At the HSE06 level, TiPtAuCu intermetallic in I-4m2, No. 119 shows a conventional cell volume (8 atoms) of 118.2 Å³.
According to MACE-MPA-0 (machine-learned potential), CdSc2Se4 (cadmium scandium selenide) in P-42m, No. 111 has a unit cell volume (Z = 1) of 214.9 Å³.
According to r²SCAN, V3O2 (vanadium oxide) in P2_1/m, No. 11 has a conventional cell volume (20 atoms) of 207.8 Å³ and a volume per atom of 10.39 Å³.
At the GGA-PBEsol level, Cd3STe2 in Imm2, No. 44 shows a volume of the unit cell of 369.2 Å³ and a number of formula units Z of 2.
According to GGA-PBEsol, GeGaSbSe4 in I-4m2, No. 119 has a volume of the unit cell of 333.2 Å³ and a number of atoms in the cell of 14.
According to r²SCAN, Ba3HfTi2O9 (barium hafnium titanium oxide) in P4mm, No. 99 has a conventional cell volume (15 atoms) of 201.0 Å³.
At the r²SCAN level, Mo3Mn3B8 (molybdenum manganese boride) in Pmm2, No. 25 shows a conventional cell volume (Z = 1) of 127.8 Å³.
At the r2SCAN+rVV10 level, SrPt intermetallic in P6_3/mmc, No. 194 shows a volume of the conventional unit cell of 108.3 Å³, a number of formula units Z of 2 and a volume per atom of 27.07 Å³.
According to r²SCAN, Nd2Ta2O7Cl2 in C2/m has a unit cell volume (26 atoms) of 383.0 Å³ and a volume per atom of 14.73 Å³.
At the GGA-PBEsol level, Ba3Fe2PbSe9 (barium iron lead selenide) in P-3m1, No. 164 shows a cell volume (Z = 1) of 403.0 Å³.
According to LDA, ZrGe2SiO8 in Pmmm, No. 47 has a unit-cell volume of 118.1 Å³, a number of formula units Z of 1 and a volume per atom of 9.839 Å³.
At the GGA-PBEsol level, AuInO2 (gold indium oxide) in R-3m, No. 166 shows a conventional cell volume (hexagonal axes) of 176.0 Å³ and a number of atoms in the cell of 12.
According to r²SCAN, CaCu4Tl in F-43m has a conventional cell volume (24 atoms) of 377.6 Å³.
According to vdW-DF2, PbSnSSe in C2/m, No. 12 has a cell volume (16 atoms) of 484.4 Å³.
At the Stillinger-Weber (force field) level, Cd8Hg2TeS3Se6 in Pm shows a unit cell volume (20 atoms) of 549.3 Å³.
According to r²SCAN, BaPd3P (barium palladium phosphide) in P4/nmm, No. 129 has a unit-cell volume of 197.0 Å³ and a number of atoms in the cell of 10.